Simulation summary

Within r²SCAN, GaPuO$_{4}$(OH)$_{2}$ (P$\bar{1}$) is found to have a unit cell volume (10 atoms) of 104.8 Å³.
Ti$_{2}$PdZn (P4/mmm) was studied in PBEsol, where its unit cell volume equals 60.45 Å³ and its number of formula units Z equals 1.